Simulation summary

Within r2SCAN + spin-orbit coupling, VFeB [Cmcm] is found to have an orbital moments (spins along c, V) of -0.015 μB and an orbital moments (spins along a, V) of -0.015 μB.
Within r2SCAN + spin-orbit coupling, Fe3Ni2Rh3 [Immm] is found to have an orbital moments (spins along c, Ni) of 0.061 μB and an orbital moments (spins along a, Ni) of 0.052 μB.
Fe5Pd6Cu [Immm] was studied in r2SCAN + spin-orbit coupling, where its orbital moments (spins along a, Cu) equals 0.003 μB and its orbital moments (spins along b, Cu) equals 0.005 μB.
Within r2SCAN + spin-orbit coupling, CrHO2 [R3m] is found to have an orbital moments (spins along b, Cr) of -0.023 μB.
Within r2SCAN + spin-orbit coupling, V2Co9Al [P4/mmm] is found to have an orbital moments (spins along c, V) of -0.017 μB and an orbital moments (spins along a, V) of -0.016 μB.
MgFePd4Ga2 [P4/mmm] was studied in r2SCAN + spin-orbit coupling, where its orbital moments (spins along c, Pd) equals 0.007 μB and its orbital moments (spins along a, Pd) equals 0.009 μB.
Within r2SCAN + spin-orbit coupling, CoNi3Pt [P2_1/m] is found to have an orbital moments (spins along b, Co) of 0.060 μB.
Within r2SCAN + spin-orbit coupling, CoNb2Pt [P4/mmm] is found to have an orbital moments (spins along a, Co) of 0.052 μB.
Within r2SCAN + spin-orbit coupling, tetragonal BCr [I4_1/amd] is found to have an orbital moments (spins along [1 −1 0], Cr) of -0.004 μB.
Cu2MgMn3O8 [P4_332] was studied in r2SCAN + spin-orbit coupling, where its orbital moments (spins along a, Cu) equals 0.018 μB and its orbital moments (spins along a, Mn) equals -0.014 μB.
Fe4IrW [F-43m] was studied in r2SCAN + spin-orbit coupling, where its orbital moments (spins along a, W) equals -0.061 μB, its orbital moments (spins along a, Fe) equals 0.108 μB and its orbital moments (spins along a, Ir) equals 0.070 μB.
Within r2SCAN + spin-orbit coupling, FeMn2V [F-43m] is found to have an orbital moments (spins along a, V) of -0.023 μB and an orbital moments (spins along a, Fe) of 0.043 μB.
Within r2SCAN + spin-orbit coupling, CoFeGaTa [F-43m] is found to have an orbital moments (spins along c, Fe) of 0.040 μB, an orbital moments (spins along c, Co) of 0.067 μB and an orbital moments (spins along a, Co) of 0.058 μB.
LaNbNi10 [Pmmm] was studied in r2SCAN + spin-orbit coupling, where its orbital moments (spins along c, Nb) equals -0.003 μB and its orbital moments (spins along b, Nb) equals -0.002 μB.
Co5Ni [Amm2] was studied in r2SCAN + spin-orbit coupling, where its orbital moments (spins along a, Ni) equals 0.043 μB and its orbital moments (spins along c, Ni) equals 0.037 μB.
Ni10ScSr [Pmmm] was studied in r2SCAN + spin-orbit coupling, where its orbital moments (spins along b, Sc) equals -0.003 μB.